First-principles data

DFT-r2SCAN predicts that V8NbTa3 (P3m1) has a volume of 14.9 Å³ per atom.

MS-B86bl gives the (001) surface of Hf4ScN4 (I4/m) (t_film = 9.0 Å) an electronic density of states near the Fermi level (within about 0.2 eV) of 0.405 states/eV per atom.

DFT-r2SCAN gives CaCuAlSi2 (I-4m2) a ħω_p (intraband, unscreened) of 3.64 eV, a minimum unscreened plasma energy over polarizations of 3.36 eV, a ħω of the lowest plasmon of 15.38 eV, an opaque-surface solar absorptance α_sol of 51 %, a luminous transmittance T_lum for a 10 nm thin film of 21 % and a spectral width of the indefinite-permittivity range of 0.00 eV.

r2SCAN with HSE06 band edges gives Si on N's site in Sr3Co(CN)3 (P63/m) (in the growth that favours it most) (remark: further charges may be stable) a defect formation energy E^f for a mid-gap Fermi level of 2.84 eV.

r2SCAN+rVV10 predicts that PuMn2Tl3Se6 (C2/m) has a ⟨q_Bader⟩(Tl) of 0.53 e, a ⟨q_Bader⟩(Mn) of 1.19 e, a ⟨q_Bader⟩(Pu) of 1.77 e and a ⟨q_Bader⟩(Se) of -0.96 e.

DFT-r2SCAN gives BeTi6Sb2 (P-62m) a volume of 17.3 Å³ per atom.

DFT-r2SCAN gives In8AgLi2 (P4/mmm) a calculated band-gap energy of 0.00 eV.

DFT-r2SCAN gives Au5Sr6 (Immm) a bulk resistivity times mean free path along the axis where the product is largest of 25.4 ×10⁻¹⁶ Ω m².

MGGAC predicts that FeCo3Al2 (P4/mmm) (-0.5% uniaxial strain along [001]) has an electronic density of states near the Fermi level (within about 0.2 eV) of 0.237 states/eV per atom and a max. atomic spin moment ms of 3.032 Bohr magnetons.

optB88-vdW gives the (110) surface of LiZrRhSn (F-43m) (4.5 Å film) (remark: doubtful: it includes the strain energy of another functional's geometry) a surface energy γ of 1.48 J/m2.

DFT-HSE06 gives a configurationally random alloy of LuNb0.1Ta0.9O4 (C2/c) a calculated band-gap energy of 5.42 eV.

DFT-r2SCAN predicts that Zr5Sc3 (Pmm2) has a magnetization M of 0.00 μB/atom.

DFT-r2SCAN predicts that BaTa5Ni3 (C2/m) has a density ρ of 10.38 g/cc, a ΔE vs. competing phases of 26 meV/atom, a cohesion energy of 6.40 eV atom⁻¹ and a N(EF) of 0.85 per eV per atom.

r2SCAN+rVV10 predicts that Y4La2Sb3N2 (I4/mmm) has an occupation n_5s per Sb atom of 1.5, a centroid of the occupied Sb 5s PDOS (EF = 0) of -9.79 eV, an occupation n_5p per Sb atom of 3.8, a centroid of the occupied Sb 5p PDOS (EF = 0) of -2.98 eV, an occupation n_2p per N atom of 4.1 and a centroid of the occupied N 2p PDOS (EF = 0) of -3.48 eV.

r2SCAN+rVV10+SOC gives InZnHf4N2 (P-6m2) an E_f of -1.14 eV atom⁻¹.

r2SCAN+rVV10 shifted to the HSE06 gap gives ScSrTlBr6 (P-31c) an ordinary index no at 589 nm (E ⊥ c) of 1.95 and a refractive index at 589 nm for light polarized along c of 1.93.

r2SCAN+rVV10 predicts that BeCdSn2As4 (I-42m) has a K/G of 1.83, a speed of sound (longitudinal) of 4.49 km/s, a transverse sound velocity of 2.52 km/s, an average acoustic velocity of 2.81 km/s, a ΘD of 287 K and a glass limit of κ_lat of 0.63 W/(m·K).

r2SCAN+rVV10 with HSE06 band edges predicts that V_Se in Ca2SrSe3 (P-3m1) (1b position, fractional coordinates 0, 0, 0.5) (remark: further charges may be stable) has a number of unpaired electrons (q = +2) of 0.00, a number of unpaired electrons (q = +1) of 1 and a number of unpaired electrons (q = 0) of 0.00.

r2SCAN+rVV10 with HSE06 band edges predicts that Ca2Si(011)/BaCu4S3(010) has a barrier height for holes going from Ca2Si to BaCu4S3 of 0.67 eV and a barrier height for electrons going from BaCu4S3 to Ca2Si of 0.48 eV.

DFT-r2SCAN predicts that Rb3B12H12I (R-3m) has an E_f of -0.51 eV atom⁻¹.

DFT (LDA) gives ZrNb2N3 (R32) an electronic density of states near the Fermi level (within about 0.4 eV) of 0.340 states/eV per atom.

r2SCAN+U gives Ca2FeTaO6 (P21/c) (at 300 K) a median mean free path of heat carriers of 31 nm, a v_median of heat-carrying phonons of 3.3 km/s and a median τph (heat carriers) of 7.6 ps.

r2SCAN+rVV10 predicts that Cu2MgSiTe4 (I-42m) (at 600 K) has a lattice thermal conductivity κL of an individual 100 nm crystallite along the a axis of 1.7 W/(m·K), a lattice thermal conductivity along the b axis within a single 100 nm grain of 1.7 W/(m·K) and an intragranular κ_lat along the c axis (grain size 100 nm) of 1.3 W/(m·K).

DFT-r2SCAN predicts that Ti8C2N3 (C2/m) has a ħω_p (intraband, unscreened) of 2.92 eV, a minimum unscreened plasma energy over polarizations of 2.41 eV, a ħω of the lowest plasmon of 16.43 eV, an opaque-surface solar absorptance α_sol of 46 %, a luminous transmittance T_lum for a 10 nm thin film of 25 % and a spectral width of the indefinite-permittivity range of 0.00 eV.

r2SCAN+rVV10 predicts that MnNa2Ge2Se6 (I4/mcm) has a shear modulus G of 11.4 GPa, a tensile modulus of 29.1 GPa, a Poisson ratio (ν) of 0.27, a density ρ of 4.20 g/cc, a B of 20.6 GPa and an elastic anisotropy (universal index) of 1.9. As measured, MnNa2Ge2Se6 (tetragonal) has a density of 4.15 g/cm³ (153 K, X-ray density, X-ray diffraction).

r2SCAN+rVV10 gives C14H26N2O12Zn (P-1) an electric field gradient (EFG) Vzz at nitrogen nuclei of -7.26 ×10²¹ V/m², a N quadrupolar asymmetry parameter ηQ of 0.21, an absolute value of eQV_zz/h at the nitrogen nucleus of 3.59 MHz, a highest pure quadrupole resonance frequency of nitrogen of 2.88 MHz, an electric field gradient (EFG) Vzz at zinc nuclei of 3.97 ×10²¹ V/m² and a Zn quadrupolar asymmetry parameter ηQ of 0.64.

DFT-r2SCAN gives ScAuAl (P-62c) (+1.6% biaxial strain in the (10-10) plane, other dimensions held) (remark: doubtful: the k-mesh, or the interpolation on it, may be too coarse) an energy relative to the unstrained structure of 7.354 meV/atom.

r2SCAN+SOC predicts that hole transport in SrHI (P4/nmm) has a Seebeck coefficient at 600 K and a carrier concentration of 1e+18 cm⁻³ of 558 μV/K, a Seebeck coefficient at 600 K and a carrier concentration of 1e+19 cm⁻³ of 362 μV/K, a Seebeck coefficient at 600 K and a carrier concentration of 1e+20 cm⁻³ of 179 μV/K and a Seebeck coefficient at 600 K and a carrier concentration of 1e+21 cm⁻³ of 66 μV/K.

DFT-r2SCAN predicts that Os2Th2Ge2C (C2/m) has an E_f of -0.60 eV atom⁻¹.

DFT-PBEsol gives the (100) surface of Ag5MgSr (I-4m2) (t_film = 3.6 Å) a work function Φ of 4.27 eV.

DFT-r2SCAN predicts that PtRu4Y5 (P4/mmm) has an elastic tensor component C11 of 212 GPa, an elastic tensor component C12 of 73.1 GPa, an elastic tensor component C13 of 76.0 GPa, an elastic tensor component C33 of 208 GPa, an elastic tensor component C44 of 40.5 GPa and an elastic tensor component C66 of 41.7 GPa.

HSE06+SOC gives negative charge carriers (e⁻) in InSr2F7 (P21/c) a max. power factor/τ (T = 300 K) of 3.0 ×10¹⁰ W/(m K² s), a max. power factor/τ (T = 600 K) of 8.9 ×10¹⁰ W/(m K² s) and a max. power factor/τ (T = 900 K) of 16 ×10¹⁰ W/(m K² s).